Computed values

CsAuSnS$_{3}$ [C2/m, No. 12] was studied in r2SCAN+rVV10, where its shortest Au–S bond length equals 2.30 angstrom, its shortest Sn–S bond length equals 2.38 angstrom and its shortest Cs–S bond length equals 3.68 angstrom.
Within DFT-r2SCAN, Y2Pt6Si [R-3m] is found to have a density of states at the Fermi level with spin-orbit coupling of 0.35 per eV per atom and a binding energy per atom relative to free atoms (SOC included) of 5.99 eV atom⁻¹.
Within r2SCAN + SOC, electron transport in Ba(BF$_{4}$)(PF$_{6}$) [P$\bar{6}$2m, No. 189] is found to have a (PF/τ)_max (300 K) of 3.2 ×10¹⁰ W/(m K² s), a (PF/τ)_max (600 K) of 9.1 ×10¹⁰ W/(m K² s) and a (PF/τ)_max (900 K) of 15 ×10¹⁰ W/(m K² s).
NaCoMnCl$_{6}$ [C2/c, No. 15] was studied in r2SCAN+U shifted to the HSE06 gap, where its calculated excess of the optical onset over the energy gap equals 0.06 eV, its direct absorption coefficient at 589 nm equals 0.53 per μm and its photovoltaic efficiency limit of a 0.5 μm film from direct optical transitions equals 23.2 %.
ordered Hf$_{0.5}$Zr$_{0.5}$PtCuIn [P$\bar{4}$m2, No. 115] was studied in DFT-r2SCAN, where its formation energy from the elements equals -0.65 eV atom⁻¹.
Within DFT-r2SCAN, Ta$_{2}$VRu$_{3}$ [Pmma, No. 51] is found to have a Ta 5d contribution to N(E$_{F}$) in states per eV per Ta atom of 0.58, a V 3d contribution to N(E$_{F}$) in states per eV per V atom of 0.95 and a Ru 4d contribution to N(E$_{F}$) in states per eV per Ru atom of 0.34.
InGaSn [Fmmm, No. 69] was studied in DFT-r2SCAN, where its Ga 4p orbital occupancy per atom equals 2.0, its band center ε_4p − E$_{F}$ of occupied Ga states equals -4.21 eV, its Sn 5s orbital occupancy per atom equals 1.6, its band center ε_5s − E$_{F}$ of occupied Sn states equals -6.38 eV, its Sn 5p orbital occupancy per atom equals 2.1 and its band center ε_5p − E$_{F}$ of occupied Sn states equals -3.27 eV.
Within DFT-r2SCAN, Lu$_{3}$Pt$_{4}$ [R$\bar{3}$, No. 148] is found to have a DOS at E$_{F}$ of 0.33 per eV per atom.
BaPtZn$_{3}$ [Cmcm, No. 63] was studied in DFT-r2SCAN, where its absorptive part of the interband relative permittivity at 0.5 eV equals 59, its absorptive part of the interband relative permittivity at 0.75 eV equals 49, its absorptive part of the interband relative permittivity at 1 eV equals 36, its absorptive part of the interband relative permittivity at 1.25 eV equals 24, its absorptive part of the interband relative permittivity at 1.5 eV equals 20 and its absorptive part of the interband relative permittivity at 2 eV equals 11.
Within rev-vdW-DF2, SnZr3Se6Te2 [P3m1] (at 4.5 GPa) is found to have a volume of 24.1 A^3/atom.
BaPd2In2 [I4/mmm] was studied in DFT-r2SCAN, where its formation energy from the elements equals -0.66 eV atom⁻¹.
CaMo2O7 [P21] was studied in DFT-HSE06, where its calculated direct band gap equals 5.12 eV and its calculated E$_{g}$ (with SOC) equals 5.08 eV.
Ba$_{2}$AgIn$_{7}$ [P$\bar{4}$m2, No. 115] was studied in DFT-r2SCAN, where its NN In–In separation equals 2.86 angstrom, its shortest Ag–In bond length equals 2.89 angstrom and its shortest Ba–In bond length equals 3.75 angstrom.
Within BEEF-vdW, a neutral silver vacancy defect (next to 6 Ag, 6 Ca and 2 Sr) in SrCa$_{5}$Ag$_{6}$ [P2/m, No. 10] (24-site supercell, all Δμ = 0 relative to the elemental phases) (remark: doubtful: it includes the strain energy of another functional's geometry) is found to have a defect formation energy of 0.80 eV.
Within DFT-HSE06, a nanosheet of TiPtSe$_{4}$ is found to have an ionization energy of 5.81 eV.
In3SbO7 [Cmcm] was studied in DFT-HSE06, where its calculated band gap equals 2.27 eV.